Formula	Symmetry	System	Functional	Result
HfSnS2Te2	P3m1, No. 156	-	SCAN	density of states within about 0.2 eV of the Fermi level 0.209 states/eV per atom
Tl2RhF5	C2/c	-	HSE06	calculated least direct gap 2.94 eV; calculated band gap with spin-orbit coupling 2.93 eV; calculated least direct gap with spin-orbit coupling 2.93 eV
MgS2C2O6F6	R-3, No. 148	two-dimensional structure, 2-layer	SevenNet-l3i5+D3(BJ) (machine-learned potential)	cleavage energy 0.14 J/m2
defect chalcopyrite CdIn2Te4	-	-	full matrix elements in PBEsol, on HSE06's bands	electron mobility from full matrix elements 1000 cm²/(V s)
stannite CuZn2GaSe4	-	-	r2SCAN	hole mass (in the ab plane) 0.85 m_e; hole mass (along c) 0.76 m_e
ZrSe	P63/mmc, No. 194	-	r2SCAN	shear modulus 70.8 GPa; Young's modulus 179 GPa; Poisson ratio 0.26; density 7.07 g/cm³; hydrostatic bulk modulus 123 GPa; universal anisotropy index 1.9
Ta4S9Cl8	I4mm, No. 107	-	r²SCAN+rVV10	mean Bader charge (Ta) 2.19 e; mean Bader charge (S) -0.49 e; mean Bader charge (Cl) -0.54 e
Tl2Cu2GeTe4	Fmm2, No. 42	-	r²SCAN+rVV10	field gradient Vzz (Tl) 3.64 ×10²¹ V/m²; field gradient's asymmetry (Tl) 0.87; field gradient Vzz (Cu) 1.45 ×10²¹ V/m²; quadrupole coupling size (Cu) 7.70 MHz; highest NQR line (Cu) 3.86 MHz